Boltzmann equation in r²SCAN predicts that wolframite-type ScTaO4 (P2/c) (temperature: 300) has a mean phonon thermal conductivity at room temperature calculated with the r2SCAN functional of 9.45 W/(m K), a smallest principal value of the lattice thermal conductivity tensor at room temperature from the Boltzmann transport equation with r²SCAN of 6.75 W/(m K), a ratio of largest to smallest principal lattice thermal conductivity at room temperature from the phonon Boltzmann equation at the r²SCAN level of 1.76, an average phonon broadening relative to mode frequency at room temperature from the BTE with the r2SCAN functional of 1.58 % and a relative coherence contribution to the lattice thermal conductivity at room temperature (BTE, r2SCAN) of 4.09 %.